Calculated properties

* Ir2ScSi2 (#139): r²SCAN Bader volume averaged over Sc sites 11.2 Å3, Bader volume averaged over Ir sites 21.9 Å3, Bader volume averaged over Si sites 11.5 Å3
* NaCs2AsS4 (#12): r2SCAN+rVV10 Bader volume averaged over Cs sites 38.7 Å3, Bader volume averaged over Na sites 10.0 Å3, Bader volume averaged over As sites 14.2 Å3, Bader volume averaged over S sites 36.3 Å3